crystal; symmetry; method; result
zirconium silicon selenide; P4/nmm; GGA-PBE; "unit cell volume 113.0 Å³; number of formula units Z 2"
CrCo14Ni; P4/mmm; r²SCAN; "unit cell volume (Z = 1) 174.7 Å³; volume per atom 10.92 Å³"
Hg2PtI6; P-1; optB86b-vdW; "unit cell volume 329.8 Å³; number of formula units Z 1"
Ba3Ta4O12; Im-3m; r²SCANh; "unit cell volume 525.9 Å³; number of formula units Z 2"